First-principles data

When LiAl$_{3}$ in No. 65 is calculated with PBEsol+D3(BJ), the unit cell volume is 123.5 Å³ and the number of atoms in the cell is 8.